Simulation summary

compound; space group; theory; result
potassium hafnium niobium oxide K2HfNbO6; Fm-3m; PBEsol; "unit cell volume 533.8 Å³; number of atoms in the cell 40; volume per atom 13.35 Å³"
intermetallic MnAl4; Im-3m; PBEsol; "unit cell volume 173.1 Å³; number of formula units Z 2; volume per atom 17.31 Å³"
strontium titanium lead oxide Sr2TiPbO6; C2/m; HSE06; "unit cell volume (20 atoms) 262.5 Å³; volume per atom 13.13 Å³"
LiY2Ag; P4/mmm; PBEsol; "unit cell volume 95.38 Å³; number of formula units Z 1; volume per atom 23.85 Å³"
niobium rhenium silicide NbReSi4; P-1; PET-OMAD-S (machine-learned potential); "unit cell volume 81.31 Å³; number of formula units Z 1"
ZrSiS; P4/nmm; PBEsol; "unit cell volume (Z = 2) 99.57 Å³; volume per atom 16.60 Å³"
intermetallic La2CdCu; P4/mmm; r²SCAN; "unit cell volume 108.3 Å³; number of atoms in the cell 4; volume per atom 27.07 Å³"
lanthanum manganese cobalt phosphide La2MnCo3P4; P-4m2; SCAN+rVV10; unit cell volume (10 atoms) 147.9 Å³
lead copper oxide PbCuO2; Imma; r²SCAN; "unit cell volume 226.7 Å³; number of atoms in the cell 16"
barium scandium antimonide BaScSb; P4/nmm; r2SCAN+rVV10; "unit cell volume 195.9 Å³; number of formula units Z 2; volume per atom 32.65 Å³"
tetragonal PdO; -; SCAN; unit cell volume (Z = 2) 49.65 Å³
rhodium zinc antimonide Rh3Zn2Sb; P-3m1; r²SCAN; "unit cell volume 87.06 Å³; number of atoms in the cell 6; volume per atom 14.51 Å³"